[LDA] SiSe2 (C2221, orthorhombic): volume of the conventional unit cell = 642.7 Å³, number of formula units Z = 8, volume per atom = 26.78 Å³
[MACE-MPA-0 (machine-learned potential)] YTaO4 (P-4m2, tetragonal): volume of the conventional unit cell (6 atoms) = 70.06 Å³, volume per atom = 11.68 Å³
[optB86b-vdW] ordered Bi2Te0.5Se2.5 (Pm, monoclinic): volume of the conventional unit cell = 299.5 Å³, number of atoms in the cell = 10, volume per atom = 29.95 Å³
[r2SCAN] Sr2Mn2P2N (C2/m): volume of the conventional unit cell (14 atoms) = 266.7 Å³, volume per atom = 19.05 Å³